First-principles data

When Y$_2$MgAg$_3$ (space group P$\bar{3}$m1, no. 164) is calculated with DFT (PBEsol), the phonon-limited resistivity along the most conductive direction at 300 K is 59.41 μΩ cm, the ρ$_{max}$/ρ$_{min}$ over crystal directions is 1.23, the phonon contribution to the electrical resistivity at 77 K (Ziman formula) is 15.47 μΩ cm, the phonon-limited TCR at 300 K is 0.341 % per K, the Drude transport lifetime τ$_{tr}$ at T = 300 K is 6.2 fs and the DFT-PBEsol intraband plasma frequency is 3.39 eV.
We ran r2SCAN meta-GGA on ScCo$_2$Si$_2$ (space group I4/mmm, no. 139) and found that its phonon-limited resistivity along the most conductive direction at 300 K is 9.02 μΩ cm, its ρ$_{max}$/ρ$_{min}$ over crystal directions is 2.08, its electrical resistivity due to phonon scattering at 77 K, calculated with Ziman's formula and the r2SCAN functional is 1.38 μΩ cm, its phonon-limited (1/ρ)(dρ/dT) at T = 300 K from r2SCAN is 0.402 % per K, its r2SCAN Drude scattering time τ at 300 K is 20.6 fs and its Drude plasma frequency calculated with r2SCAN is 4.15 eV.